First-principles data

Sr2Fe3O5 [Cmmm]; r2SCAN; cell volume 274.9 Å³; number of atoms in the cell 20
MnPO4 [C2/c]; r²SCAN+U; cell volume 264.5 Å³; number of atoms in the cell 24; volume per atom 11.02 Å³
VCoSi [F-43m, #216]; PET-OMat-S (machine-learned potential); cell volume (12 atoms) 159.3 Å³; volume per atom 13.28 Å³
Sr2HfTiO6 [P4/mmm, #123]; CHGNet 0.3.0+D3(BJ) (machine-learned potential); cell volume 130.2 Å³; number of formula units Z 1; volume per atom 13.02 Å³
YMn2GaZr2N6 [Cm]; HSE06; cell volume 309.4 Å³; number of atoms in the cell 24
B31 rhodium silicide; SG4; cell volume 107.5 Å³; number of formula units Z 4
Zn2V2SiO7 [P-421m, #113]; PBE+U; cell volume 319.2 Å³; number of atoms in the cell 24; volume per atom 13.30 Å³
ZrS3 (zirconium trisulfide) [P21/m, #11]; rVV10; cell volume (8 atoms) 171.3 Å³
dimorphite (tetraarsenic trisulfide) [Pnma, #62]; MS2; cell volume (Z = 4) 832.7 Å³
FeCoGe2 [P6/mmm, #191]; r2SCAN; cell volume (Z = 3) 168.2 Å³
MgLuZn [P-62m, #189]; BEEF-vdW; cell volume 197.7 Å³; number of formula units Z 3; volume per atom 21.97 Å³
Pd2Ge2TeSe [P21, #4]; r2SCAN; cell volume 239.7 Å³; number of formula units Z 2